First-principles data

Crystal; Space group; Theory; Result
CaMgIn; I4/mmm; DFT-LDA; "volume of the unit cell (12 atoms) 316.2 Å³; volume per atom 26.35 Å³"
Cs2 Sc1 Se4 Y1; P-3m1; r2SCAN meta-GGA; unit cell volume (Z = 1) 247.6 Å³
Ag2 Br6 Mn1 Sn1; R-3; r²SCAN+U+rVV10; unit cell volume (hexagonal axes, 30 atoms) 844.2 Å³
LiCdBr3; C2/m; PET-MAD-S 1.6+D3(BJ) (machine-learned potential); "volume of the unit cell (Z = 4) 575.6 Å³; volume per atom 28.78 Å³"
Au1 Li1 Mg1 Zr1; F-43m; r2SCAN meta-GGA; "unit cell volume (Z = 4) 284.3 Å³; volume per atom 17.77 Å³"
Fe1 O6 Sc1 Sr3; R-3c; r²SCAN+U; "volume of the conventional unit cell (hexagonal axes) 903.5 Å³; number of atoms in the cell 66; volume per atom 13.69 Å³"
Ag1 Al1 I4; Pnma; r²SCAN+rVV10; "unit cell volume 916.3 Å³; number of atoms in the cell 24"
Bi2 Tl1; P6/mmm; DFT (PBE); "cell volume V 97.84 Å³; number of atoms in the cell 3; volume per atom 32.61 Å³"